Calculated properties

crystal	space group	functional	electron density-of-states effective mass [m_e]	m*_DOS,h [m_e]	avg. m_h* [m_e]	minimum energy separation to the next conduction band for states near the CBM [eV]	lightest principal electron mass [m_e]	effective electron mass m_n* in the direction of largest mass [m_e]
Hf2(CN2)N2	P-3m1	a calculation of effective masses (r2SCAN on HSE06's structure, without spin-orbit coupling)	1.79	4.14	1.36	1.18	0.64	4.06